Computed values

[r²SCAN] Ag6BiSbS4Se4 (space group P1, #1): cell volume V (16 atoms) = 416.9 Å³, volume per atom = 26.06 Å³
[r²SCAN] MgBe(SeO4)2 (space group P-4, #81): cell volume V = 181.8 Å³, number of formula units Z = 1, volume per atom = 15.15 Å³
[r2SCAN+rVV10] Mg5InAl9Te20 (magnesium indium aluminum telluride) (space group I-4, #82): cell volume V = 2273 Å³, number of formula units Z = 2, volume per atom = 32.47 Å³
[PBE] KSmGeSe4 (space group P2_1, #4): cell volume V = 427.0 Å³, number of atoms in the cell = 14